Computed values

r²SCAN+U predicts that Fe5(PO4)2(P2O7)2 (P21) has an E$_{hull}$ of 19 meV per atom and a theoretical density of 3.19 g/cm3.

r²SCAN+rVV10 gives CaF$_2$(111)/YOF(0001) a work of separation of 1.23 J m-2, a closest atomic contact across the interface of 2.31 Å and a dipole-induced potential shift at the interface of -0.530 eV.

r²SCAN and HSE06 gives Sr2EuSbO6 (P21/c) a total (electronic + ionic) dielectric constant of 16.7. Experiment gives Sr2EuSbO6 (tetragonal) a static permittivity of 10.8 (at 1 MHz).

r²SCAN+rVV10 predicts that Ru(0001)/ZnF$_2$(101) has a closest atomic contact across the interface of 2.15 Å and a dipole-induced potential shift at the interface of -0.678 eV.

HSE06 + spin-orbit coupling predicts that holes in HgC$_4$N$_2$H$_4$Br$_2$ (C2/m, monoclinic) has a maximum power factor divided by relaxation time at 300 K of 20 ×10¹⁰ W/(m K² s), a maximum power factor divided by relaxation time at 600 K of 31 ×10¹⁰ W/(m K² s) and a maximum power factor divided by relaxation time at 900 K of 38 ×10¹⁰ W/(m K² s).

r²SCAN+D3(BJ) predicts that AgS$_2$TaO$_7$ (Cmcm, orthorhombic) (+1.6% biaxial strain in the (100) plane, other dimensions held) has a computed electronic band gap of 2.60 eV.

r²SCAN with HSE06 band edges predicts that Ca on the Y site in Y$_2$CaO$_4$ (Cmcm, orthorhombic) (remark: further charges may be stable) has an E(0/-1) - E$_{VBM}$ of 0.97 eV and an E$_{CBM}$ - E(0/-1) of 3.75 eV.

r²SCAN + spin-orbit coupling gives holes in HfNb3O6 (R-3) (remark: The undoped crystal's own electrons and holes change the coefficient by 10 μV/K or more up to 10¹⁸ per cm³ at 900 K, and the second set's often at heavier doping and lower temperature too. Those values hang on the gap, and on giving electrons and holes the same relaxation time. r2SCAN usually makes a gap too narrow. HSE06 gives these bands a gap of 2.00 eV) a maximum power factor divided by relaxation time at 300 K of 6.9 ×10¹⁰ W/(m K² s), a maximum power factor divided by relaxation time at 600 K of 12 ×10¹⁰ W/(m K² s) and a maximum power factor divided by relaxation time at 900 K of 13 ×10¹⁰ W/(m K² s).

r2SCAN predicts that MgHf2Nb (P4/mmm) has a magnitude of the Hf quadrupole coupling constant of 719 MHz, a highest Hf NQR frequency of 154 MHz, an electric field gradient V$_{zz}$ at Nb of 8.99 ×10²¹ V/m², a (V$_{xx}$ − V$_{yy}$)/V$_{zz}$ at the Nb site of 0.00, a magnitude of the Nb quadrupole coupling constant of 69.6 MHz and a highest Nb NQR frequency of 11.6 MHz.

r²SCAN+rVV10 predicts that MnCa$_5$Se$_6$ (C2/m, monoclinic) (at 300 K) has a frequency below which phonons contribute 50% of κ$_L$ in 100 nm grains of 68 cm-1 and a frequency below which phonons contribute 90% of κ$_L$ in 100 nm grains of 159 cm-1.

r²SCAN+U predicts that V$_2$FeK$_3$O$_8$ (P-3m1, trigonal) has a formation energy per atom of -2.29 eV per atom.

HSE06 + spin-orbit coupling gives electrons in monoclinic ScBiO$_3$ a maximum power factor divided by relaxation time at 300 K of 3.3 ×10¹⁰ W/(m K² s), a maximum power factor divided by relaxation time at 600 K of 9.0 ×10¹⁰ W/(m K² s) and a maximum power factor divided by relaxation time at 900 K of 17 ×10¹⁰ W/(m K² s).

HSE06 + spin-orbit coupling gives Sr$_4$SbNTe (Cmcm, orthorhombic) an equilibrium electron-hole pair density of the undoped crystal at 600 K of 6.2e+14 cm^-3 and an equilibrium electron-hole pair density of the undoped crystal at 900 K of 4.5e+16 cm^-3.

r²SCAN+rVV10 predicts that Rb2Ce2S5 (Cmce) has an electron effective mass m$_e$* along the c direction of 14 m_e and a m$_e$*[010] of 14 m_e.

r²SCAN+U predicts that PdFeCa$_2$O$_6$ (C2/m, monoclinic) (remark: has imaginary modes; may be too low, without LO-TO splitting) has an upper limit of the phonon spectrum of 654 cm-1.

r2SCAN predicts that a (100)-oriented surface of AlPdCa (Pbcm, orthorhombic) (top layer Ca, then Pd) has a Ca surface-atom displacement along the outward normal, referenced to the slab center of -0.03 Å.

EAM (force field) predicts that Pt$_3$Co$_3$MoTi (P-4m2, tetragonal) (-2.25% biaxial strain in the (001) plane) has a volume of 13.7 Å^3/atom.

r2SCAN predicts that In$_3$As$_2$N (Cmc2$_1$, orthorhombic) has a theoretical density of 6.049 g/cm3, a mean nearest-neighbour (NN) spacing of 2.336 Å, a unit cell dimension a of 12.20 Å, a cell parameter along the b axis of 6.957 Å, a lattice parameter c of 6.578 Å and a N–neighbour distance averaged over the 4 closest atoms of 2.190 Å.

r2SCAN predicts that RhGe/GaAs(100) has a specific interface energy γ$_i$ of 1.07 J m-2.

r²SCAN + spin-orbit coupling gives electrons in BaCaBO$_3$F (Cm, monoclinic) a 600 K Seebeck coefficient when doped to 1e+18 carriers per cubic centimeter of -510 μV K⁻¹, a 600 K Seebeck coefficient when doped to 1e+19 carriers per cubic centimeter of -314 μV K⁻¹ and a 600 K Seebeck coefficient when doped to 1e+20 carriers per cubic centimeter of -136 μV K⁻¹.

r²SCAN+rVV10 predicts that GaIn$_2$YS$_6$ (C2/c, monoclinic) has a C44 of 15.9 GPa, a C55 of 22.4 GPa, a C66 of 17.1 GPa, a C15 of 2.4 GPa, a C25 of 3.9 GPa and a C35 of 0.2 GPa.

r²SCAN, for the best-conducting or the mean polarisation gives In$_4$SbTe$_3$ (Pm-3m, cubic) (remark: above a zero of ε1 at 1.37 eV that is too damped to count) a lowest plasmon excitation energy (polarization-averaged or polarized along the best-conducting direction) of 14.16 eV.

HSE06 with r²SCAN's spin-orbit shift predicts that 1L-ZrSe$_2$/1L-ZrS$_2$ has a computed E$_g$(ZrS$_2$) of 1.98 eV and a computed E$_g$(ZrSe$_2$) of 1.08 eV.

r2SCAN gives CaRhGa (P4/nmm) a volume of 21.0 Å^3/atom.